[r2SCAN] Sc3Si5 on AlGaSb2(110): interfacial energy = 0.50 J/m^2
[r2SCAN] orthorhombic AlPdZr [Cmcm, orthorhombic]: small-sphere absorption in water over the 400–700 nm range = 17 μm²/μm³, small-sphere absorption in water over the 700–1350 nm range = 5.6 μm²/μm³